DFT results

compound & symmetry & system & experiment & method & work function [eV] \\
\hline
Hf$_{3}$Nb$_{2}$Ga$_{3}$ & P6$_{3}$/mcm & (0001) surface, terminated by Hf$_{3}$Ga$_{3}$ over 2 Nb & - & r2SCAN & 4.25 \\
LaAlGe$_{2}$ & Cmcm & (001) surface, film 7.1 angstroms in thickness & - & LDA & 3.66 \\
TiIr$_{2}$ & C2/m & (11$\bar{2}$) surface & - & r2SCAN & 4.85 \\
NiPt5 & Cmmm & (131) surface, ending in NiPt5 over NiPt5 & - & r2SCAN & 5.43 \\
BaAu2Ga2 & Pnma & (102) surface & - & r2SCAN & 2.61 \\
Pt$_{7}$Cu$_{5}$ & C2/m & (131) surface & - & r2SCAN+rVV10 & 5.45 \\
Y2InN & Cmcm & (021) surface & - & r2SCAN & 3.41 \\
delta′-NbN & P63/mmc & (20-23) surface & NbN (phase not stated): work function = 3.92 eV & r2SCAN & 3.48 \\
Ba$_{2}$SrRuO$_{6}$ & I4/m & (101) surface, terminated by half a plane of O over Sr & - & r2SCAN & 2.77 \\
Sm3Os & Pnma & (001) surface, ending in 2 Sm over Sm & - & r2SCAN & 2.73 \\
Hf$_{2}$TaSe$_{6}$ & R$\bar{3}$ & 2D form, number of layers: 1 & - & r2SCAN+rVV10 & 5.00 \\
Pr$_{5}$GeSi$_{2}$ & I4/mcm & (001) surface, terminated by 2 Pr over PrSi$_{2}$ & - & r2SCAN & 3.02 \\
TaNb$_{4}$Se$_{2}$S$_{2}$ & C2/m & (001) surface, film 13.9 angstroms in thickness & - & PBEsol & 4.09 \\
Sr3InAlSi2 & Imm2 & (010) surface, 7.2 Å film & - & r2SCAN & 3.29 \\
Pd$_{4}$Sb & I4/m & (110) surface, terminated by Sb over Pd & - & r2SCAN & 4.73 \\
Fe$_{2}$Co$_{3}$Pt$_{4}$ & C2/m & (001) surface, film 7.5 angstroms in thickness & - & PBEsol+SOC & 4.61 \\
Sc$_{2}$ZrN$_{3}$ & Immm & (103) surface & - & r2SCAN & 2.10 \\
Mn2NiSb & Pmn21 & (010) surface & - & r2SCAN & 4.15 \\
Ag$_{6}$Al & R$\bar{3}$ & (0001) surface, film 11.6 angstroms in thickness & - & MVS & 4.48 \\
SrPt$_{2}$As$_{2}$ & P2$_{1}$/c & (21$\bar{2}$) surface & - & r2SCAN & 3.97 \\
La$_{3}$Au$_{3}$Bi$_{4}$ & I$\bar{4}$3d & (100) surface, terminated by half a plane of La$_{2}$Au$_{2}$ over 2 Bi & - & r2SCAN+rVV10 & 3.96 \\
Zr$_{3}$GeO & Cmcm & (100) surface, film 5.3 angstroms in thickness & - & EV93 & 2.87 \\
Hf$_{3}$GeSi$_{5}$ & F222 & (101) surface & - & r2SCAN & 4.84 \\
TiSe & Pnma & (110) surface, 9.0 Å film & - & r2SCAN & 4.03 \\